We ran hybrid DFT (HSE06) on TaMoW8 (P-1) and found that its formation energy per atom is -0.05 eV/atom.
When SrCdBi2 (I4/mmm) is calculated with HSE06 + SOC, the relaxation-time-normalized electrical conductivity of the undoped crystal parallel to the a axis at 300 K is 65 ×10¹⁸ per Ω m s, the relaxation-time-normalized electrical conductivity of the undoped crystal parallel to the a axis at 600 K is 110 ×10¹⁸ per Ω m s, the relaxation-time-normalized electrical conductivity of the undoped crystal parallel to the a axis at 900 K is 150 ×10¹⁸ per Ω m s, the ratio of c-axis electrical conductivity to relaxation time at 300 K without doping is 6.9 ×10¹⁸ per Ω m s, the ratio of c-axis electrical conductivity to relaxation time at 600 K without doping is 9.6 ×10¹⁸ per Ω m s and the ratio of c-axis electrical conductivity to relaxation time at 900 K without doping is 11 ×10¹⁸ per Ω m s.
When KBPO4F (Cc) is calculated with DFT (r2SCAN), the specific heat at constant volume at 298 K is 0.750 J g⁻¹ K⁻¹.
When SrSc2Si3O10 (P21/m) is calculated with DFT (r2SCAN), the one-dimensional r.m.s. amplitude of vibration of strontium atoms at 298 K is 0.085 angstrom, the one-dimensional r.m.s. amplitude of vibration of scandium atoms at 298 K is 0.067 angstrom, the one-dimensional r.m.s. amplitude of vibration of silicon atoms at 298 K is 0.064 angstrom and the one-dimensional r.m.s. amplitude of vibration of oxygen atoms at 298 K is 0.085 angstrom.
We ran r2SCAN+rVV10 on BaSnO3 (100) (Pm-3m) on an InGaSb2 (001) (P-4m2) [zincblende (100)] substrate and found that its work of interfacial separation is 1.06 J/m2 and its minimum distance across the interface d_min is 1.96 angstrom.
When NiCuSb2 (P-3m1) (-1% biaxial strain in the (11-20) plane) is calculated with CHGNet 0.3.0 (machine-learned potential) (remark: without LO-TO splitting), the highest phonon wavenumber at q = 0 (without LO–TO splitting) is 170 cm^-1.
We ran r2SCAN+rVV10 with HSE06 band edges on P63/mcm Zr5Ge3(0001) on P-3m1 La2O3(0001) (remark: this method failed a lab check: a barrier's change between two metals on one substrate) and found that its electron barrier height is 1.54 eV and its hole barrier height is 3.73 eV.
We ran hybrid DFT (HSE06) on RaCrP2O7 (P-1) and found that its theoretical direct band gap is 4.75 eV and its theoretical band-gap energy (incl. SOC) is 4.69 eV.
We ran DFT (PBEsol) on LaMn2SiN (Cmcm) (-1.5% uniaxial strain along [100]) and found that its maximum local spin moment is 1.918 μB.
We ran SOGGA11 on ZnIn2SnP4 (I-42m) and found that its electron effective mass m* is 0.05 m_0.
We ran hybrid DFT (HSE06) on CaY2RhO6 (P21/c) and found that its largest magnitude of the magnetisation integrated over one Rh-centred atomic sphere is 0.59 μB.
We ran r2SCAN+U on CrVWO6 (P-31c) and found that its energy above hull (E_hull) is 66 meV/atom and its density is 6.74 g cm⁻³.
We ran GW (G₀W₀@r2SCAN) on V2Mo2O11 (R-3m) and found that its quasiparticle residue at the top of the valence band is 0.67 and its spectral weight of the quasiparticle peak at the CBM is 0.69.
When Cs2PbF8 (C2/m) is calculated with DFT (r2SCAN), the distance between nearest fluorine atoms is 1.40 angstrom, the distance between the nearest lead and fluorine atoms is 2.08 angstrom and the distance between the nearest cesium and fluorine atoms is 2.90 angstrom.
When ThMn12-type ZrFe12 is calculated with DFT (r2SCAN) (remark: metallic, and in good metals electrons carry most of the heat), the ratio of bulk modulus to shear modulus is 2.10, the longitudinal acoustic velocity is 5.84 km s⁻¹, the transverse speed of sound is 3.15 km s⁻¹, the vm is 3.52 km s⁻¹, the θD is 448 K and the lower limit of lattice thermal conductivity is 1.2 W/m-K.
When PdP3 (Im-3) is calculated with DFT (r2SCAN), the bare Drude plasma energy is 2.51 eV, the fraction of incident sunlight absorbed by an opaque specimen is 49 %, the luminous transmittance T_lum for a 10 nm thin film is 17 % and the mean interband ε″ (800–2500 nm) is 21.